Calculated properties

In2TeSe [P1] by SevenNet-l3i5+D3(BJ) (machine-learned potential) → cell volume V 115.8 Å³, number of formula units Z 1, volume per atom 28.96 Å³
Mg2GeSiO6 [R3] by GGA-PBEsol → unit cell volume (hexagonal axes) 278.9 Å³, number of formula units Z 3, volume per atom 9.298 Å³
K2Na2TeS [P4mm] by r²SCAN+rVV10 → unit-cell volume 178.2 Å³, number of atoms in the cell 6
CoAg [P-6m2] by GGA-PBE → cell volume V 29.19 Å³, number of atoms in the cell 2
Pt2Sn3 [P6_3/mmc] by r²SCAN → volume of the conventional unit cell 216.0 Å³, number of atoms in the cell 10
Rh2Zn4GeSi [P-6m2] by r²SCAN → volume of the conventional unit cell 118.4 Å³, number of formula units Z 1
RbNa4PbSb [R3m] by r²SCAN → unit-cell volume (hexagonal axes) 684.0 Å³, number of atoms in the cell 21
Mg2HgCdSe4 [Pmn2_1] by r²SCAN+rVV10 → volume of the unit cell 437.3 Å³, number of atoms in the cell 16, volume per atom 27.33 Å³
ferroelectric LiNbO3 [R3c] by SevenNet-0+D3(BJ) (machine-learned potential) → conventional cell volume (hexagonal axes) 322.8 Å³, number of atoms in the cell 30
SrGeSe2 [Pmc2_1] by r²SCAN → unit cell volume 210.9 Å³, number of formula units Z 2, volume per atom 26.36 Å³
Ti3Ta3C4N2 [P4mm] by HISS → unit cell volume 122.9 Å³, number of atoms in the cell 12
Ca4CoHf5Ti5TaO28 [P1] by r²SCAN+rVV10 → unit cell volume (Z = 1) 500.3 Å³
AcHFI [R3m] by PET-MAD-S 1.6+D3(BJ) (machine-learned potential) → unit-cell volume (hexagonal axes, Z = 3) 272.4 Å³
Fe2WCSn [P4/mmm] by r²SCAN → unit cell volume (5 atoms) 65.47 Å³, volume per atom 13.09 Å³
CuNbS3 [R-3] by GGA-PBEsol → conventional cell volume (hexagonal axes, Z = 6) 516.8 Å³, volume per atom 17.23 Å³
ZrTiNbN3 [P3m1] by PET-OMAD-S (machine-learned potential) → volume of the unit cell (6 atoms) 63.11 Å³